Calculated properties

HSE06+D3 gives BSCl (P21/m, #11) a minimum optical phonon frequency ω_min at the Γ point (imaginary modes negative) of 61.92 cm⁻¹.